crystal, symmetry, theory, remark, result
Hf2Ni2GaBi, P-4m2, BLYP, -, unit cell volume (Z = 1) 118.0 Å³
orthorhombic NiCrW, #74, DFT-r2SCAN, -, unit cell volume (12 atoms) 148.5 Å³
monoclinic BiSb3S4Te2, #8, r2SCAN+D3(BJ), -, unit cell volume (20 atoms) 550.4 Å³
AgCu4NiAl2, Pm, PET-OMat-S (machine-learned potential), -, unit cell volume (Z = 1) 103.9 Å³; volume per atom 12.99 Å³
orthorhombic Ga3Fe10La, #42, DFT-PBE, -, unit cell volume (112 atoms) 1570 Å³; volume per atom 14.02 Å³
HgCd4Se5, R3m, PET-MAD-S 1.6 (machine-learned potential), -, unit cell volume (hexagonal axes) 871.2 Å³; number of atoms in the cell 30
Y2MnAl3, R-3m, DFT-PBEsol, -, unit cell volume (hexagonal axes) 344.9 Å³; number of formula units Z 3
hexagonal Be4TaHf3Ge4, #187, DFT-r2SCAN, -, unit cell volume 171.7 Å³; number of formula units Z 1
rhombohedral Mg3Si9B36C, #160, DFT-r2SCAN, -, unit cell volume (hexagonal axes) 1504 Å³; number of formula units Z 3
tetragonal Cd2Au4YLa5, #107, DFT-r2SCAN, -, unit cell volume (Z = 2) 655.6 Å³; volume per atom 27.32 Å³
tetragonal Al3NiRhIr, #99, PET-OMat-S (machine-learned potential), -, unit cell volume (Z = 1) 78.65 Å³
tetragonal ZnBeGe2N4, #82, DFT-PBEsol, doubtful: it relaxed to a cell whose proportions differ from the given one's by over 8%, unit cell volume (16 atoms) 164.9 Å³
defect chalcopyrite Ga2HgTe4, -, r2SCANh, -, unit cell volume (Z = 2) 455.7 Å³; volume per atom 32.55 Å³
tetragonal Sn2CaBaO6, #123, DFT-PBEsol, -, unit cell volume (10 atoms) 134.6 Å³
Ga3BO6, Pnma, DFT-r2SCAN, -, unit cell volume (Z = 4) 367.2 Å³
WPt3Ag2, P4/mmm, DFT-PBEsol, -, unit cell volume (Z = 1) 93.18 Å³
tetragonal Pd2GdSi2, #139, DFT-PBEsol, -, unit cell volume (Z = 2) 167.8 Å³; volume per atom 16.78 Å³
tetragonal GaMg2LaSi, #107, DFT-r2SCAN, -, unit cell volume 221.8 Å³; number of atoms in the cell 10
tetragonal ordered Sn0.25Ge0.625Si0.125, #121, DFT (LDA), -, unit cell volume (16 atoms) 385.4 Å³
monoclinic Cu5Ge2Se7, #5, HSE06+D3, -, unit cell volume 575.1 Å³; number of atoms in the cell 28
monoclinic NpRb3Ge2O8, #12, DFT-r2SCAN, -, unit cell volume 485.8 Å³; number of formula units Z 2; volume per atom 17.35 Å³
rhombohedral YI3, #148, r2SCAN+D4, -, unit cell volume (hexagonal axes) 1044 Å³; number of formula units Z 6
monoclinic In4Pt2Pd3, #12, DFT-r2SCAN, -, unit cell volume 311.6 Å³; number of atoms in the cell 18; volume per atom 17.31 Å³
rocksalt CsCl, -, PET-OMAD-S (machine-learned potential), -, unit cell volume (8 atoms) 326.9 Å³; volume per atom 40.87 Å³
monoclinic IrAg2Na3O6, #12, DFT-r2SCAN, -, unit cell volume (24 atoms) 299.3 Å³
tetragonal In4Zn2TiZr5, #139, r2SCAN+SOC, -, unit cell volume 485.2 Å³; number of atoms in the cell 24
Cu2CoGeSe4, I-42m, DFT-PBEsol, not the ground state, unit cell volume 329.9 Å³; number of formula units Z 2
orthorhombic NiLa2O4, #64, DFT-r2SCAN, doubtful, unit cell volume (Z = 4) 381.2 Å³
cubic Al2Cd3F12, #230, r2SCAN+rVV10, -, unit cell volume (Z = 8) 1629 Å³
BaCaGa2Si2, P63/mmc, DFT-r2SCAN, -, unit cell volume (12 atoms) 287.6 Å³
cubic ordered CdTe0.25S0.75, #215, Stillinger-Weber (force field), -, unit cell volume (8 atoms) 215.7 Å³
FeCo2Al8, Immm, DFT-r2SCAN, -, unit cell volume (22 atoms) 299.0 Å³